Experimentally, EuRh3B2 (phase not stated) has a Curie temperature of 46 K and a Curie-Weiss temperature of -40 K. r2SCAN+U gives EuRh3B2 (space group P6/mmm) a Curie temperature of 105 K, a mean field temperature of 148 K, a Curie Weiss temperature of 148 K and a magnon bandwidth of 17 meV.

DFT (r2SCAN) predicts that K5TeO6 (space group C2/m, No. 12) has a Curie temperature of 36 K, a mean field temperature of 122 K, a Curie Weiss temperature of 122 K and a magnon bandwidth of 571 meV.

DFT (r2SCAN) predicts that La4Ag3Sn (space group I4/mmm) has a Curie temperature of 33 K, a mean field temperature of 42 K, a Curie Weiss temperature of 42 K and a magnon bandwidth of 216 meV.

r2SCAN+U gives TiV3O8 (space group P1, No. 1) a Curie temperature of 68 K, a mean field temperature of 127 K, a Curie Weiss temperature of 125 K, a magnon bandwidth of 122 meV, a spin wave stiffness of 93 meV Å² and an exchange stiffness of 0.80 pJ/m.